DFT results

compound	space group	lab value	functional	result
BaPa2O6	#71	-	r2SCAN	density 8.95 g/cm3; energy above the lowest-energy combination of other phases 82 meV per atom; cohesive energy per atom 7.25 eV/atom
HgZn2F6	#31	-	r2SCAN	density 6.57 g/cm3; energy above the lowest-energy combination of other phases 29 meV per atom; cohesive energy per atom 3.20 eV/atom
face-centered cubic elemental barium	-	Ba (Im-3m): density 3.59 g/cm³, cohesive energy 42.5 kcal/mol, or 1.84 eV per atom (heat of atomisation)	r2SCAN	density 3.40 g/cm3; cohesive energy per atom 2.00 eV/atom
Mn2Co6H	Fm-3m	-	r2SCAN	density 8.07 g/cm3; cohesive energy per atom 4.07 eV/atom; DOS at the Fermi level 0.56 per eV per atom
Tl2SnGeI6	#146	-	optB86b-vdW	density 5.47 g/cm3; energy above the lowest-energy combination of other phases 53 meV per atom
GdBe4B	#191	-	r2SCAN	density 5.08 g/cm3; cohesive energy per atom 4.29 eV/atom; DOS at the Fermi level 0.11 per eV per atom
Ba4Zn5As2O6	I4/mmm	-	r2SCAN	density 6.24 g/cm3; energy above the lowest-energy combination of other phases 104 meV per atom; cohesive energy per atom 3.99 eV/atom; DOS at the Fermi level 0.04 per eV per atom
Ho6Hf2N7	Fm-3m	-	r2SCAN	density 11.14 g/cm3; energy above the lowest-energy combination of other phases 85 meV per atom; DOS at the Fermi level 0.21 per eV per atom
3R-indium(II) selenide	-	density 5.59 g/cm³ (rhombohedral)	optB86b-vdW	density 5.42 g/cm3; energy above the lowest-energy combination of other phases -16 meV per atom
Mn3Ac2O9	P-3m1	-	r2SCAN	density 7.62 g/cm3; cohesive energy per atom 5.62 eV/atom
NiRhH	#156	-	r2SCAN	density 10.00 g/cm3; cohesive energy per atom 4.08 eV/atom; DOS at the Fermi level 0.707 per eV per atom
K2NaNb2O2(PO4)3	#9	-	r2SCAN	density 3.37 g/cm3; energy above the lowest-energy combination of other phases 41 meV per atom; cohesive energy per atom 5.56 eV/atom
P2S8	#15	-	r²SCAN+D4	density 2.12 g/cm3; energy above the lowest-energy combination of other phases 89 meV per atom
RuIr3	Pm-3m	-	PBEsol	density 20.27 g/cm3; ⟨d_NN⟩ 2.698 Å; length of lattice vector a 3.815 Å; average nearest-neighbor distance around Ir (CN = 12) 2.698 Å; average nearest-neighbor distance around Ru (CN = 12) 2.698 Å
HgNbO3	#12	-	r²SCAN+D4	density 6.57 g/cm3; energy above the lowest-energy combination of other phases 51 meV per atom
Cr2Os	Fd-3m	-	PBE	density 13.18 g/cm3; energy above the lowest-energy combination of other phases 22 meV per atom; cohesive energy per atom 5.53 eV/atom; DOS at the Fermi level 0.79 per eV per atom